Computed values

compound & space group & case & functional & electron effective mass [m₀] \\
\hline
K$_{3}$AcSb$_{2}$O$_{6}$ & No. 164 & - & r2SCAN & 0.88 \\
KC$_{6}$HO$_{4}$Cl$_{2}$·2H$_{2}$O & No. 14 & - & r2SCAN+rVV10 & 2.60 \\
Y$_{2}$NbVO$_{8}$ & No. 119 & - & r2SCAN & 1.47 \\
dry ice (CO$_{2}$) & - & +1.5% uniaxial strain along [110] & HLE17 & 0.82 \\